Calculated properties

rigid-ion Morse (force field) gives NiMg5O6 (C2/m) a unit cell volume of 227.3 Å³, a number of formula units Z of 2 and a volume per atom of 9.470 Å³.
DFT (r2SCAN) predicts that YRhH6 (R-3m) has a cell volume V (hexagonal axes, 24 atoms) of 196.8 Å³.
MEAM (force field) predicts that Pd2Cu7 (P-31m) has a unit cell volume of 110.0 Å³ and a number of formula units Z of 1.
DFT (r2SCAN) gives ReTiCa2O6 (P-1) a cell volume V of 245.4 Å³, a number of formula units Z of 2 and a volume per atom of 12.27 Å³.
PBEsol+D3 predicts that MgGaInSe4 (R3m) has a unit cell volume (hexagonal axes, Z = 3) of 529.4 Å³ and a volume per atom of 25.21 Å³.
DFT (PBE) gives Cu5CrY3 (R-3) a unit cell volume (hexagonal axes) of 1006 Å³, a number of atoms in the cell of 54 and a volume per atom of 18.63 Å³.
r²SCAN+rVV10 gives SnS (P63mc) (remark: doubtful: it relaxed to a cell whose proportions differ from the given one's by over 8%) a unit cell volume (Z = 2) of 108.3 Å³.
DFT (PBE) gives Al2CuNi (P4/mmm) a unit cell volume of 50.73 Å³ and a number of formula units Z of 1.
DFT (r2SCAN) predicts that YMg5Ag2 (Immm) has a unit-cell volume of 352.2 Å³ and a number of formula units Z of 2.
CHGNet 0.3.0 (machine-learned potential) predicts that Ti2VO6 (Pnnm) has a conventional cell volume of 203.2 Å³ and a number of atoms in the cell of 18.
PET-OMAD-S (machine-learned potential) gives Ge3C (P-4m2) a volume of the conventional unit cell of 67.18 Å³, a number of atoms in the cell of 4 and a volume per atom of 16.80 Å³.
DFT (r2SCAN) predicts that Cu2O3 (Fdd2) has a unit-cell volume of 392.0 Å³ and a number of atoms in the cell of 40.
r²SCAN+rVV10 gives InSc3Se4 (P4/mmm) a unit cell volume of 203.7 Å³ and a number of atoms in the cell of 8.
r²SCAN+rVV10 predicts that CuAu-I-type GaSb0.5As0.5 has a volume of the conventional unit cell (4 atoms) of 101.6 Å³.
r²SCAN+rVV10 predicts that Au3I2Br (Cmme) has a unit cell volume (Z = 4) of 730.1 Å³.
hybrid DFT (HSE06) predicts that GaCoIrSc (F-43m) has a unit-cell volume of 225.5 Å³ and a number of formula units Z of 4.
DFT (PBEsol) predicts that AlRbAsH (R3m) has a cell volume V (hexagonal axes) of 274.0 Å³, a number of formula units Z of 3 and a volume per atom of 22.83 Å³.
DFT (r2SCAN) gives AlB2-type ZrB2 a volume of the conventional unit cell (Z = 1) of 30.85 Å³.
DFT (r2SCAN) predicts that Sr2OsH6 (Fm-3m) has a volume of the unit cell (Z = 4) of 442.1 Å³.
hybrid DFT (HSE06) predicts that CdMgLa2 (P4/mmm) has a unit-cell volume of 124.4 Å³ and a number of formula units Z of 1.
rev-vdW-DF2 gives Pt2ZrSe3Te3 (P31m) a volume of the conventional unit cell (Z = 1) of 240.4 Å³.
MEAM (force field) predicts that Cu6Pt (I4/mmm) (remark: doubtful: it relaxed to a cell whose proportions differ from the given one's by over 8%) has a unit cell volume of 173.3 Å³ and a number of atoms in the cell of 14.
DFT (PBEsol) predicts that Ag3As (Pm-3m) has a unit cell volume of 117.6 Å³ and a number of formula units Z of 1.
PET-MAD-S 1.6+D3(BJ) (machine-learned potential) gives Ga2Al2TeSSe4 (Pm) a volume of the conventional unit cell of 233.4 Å³, a number of formula units Z of 1 and a volume per atom of 23.34 Å³.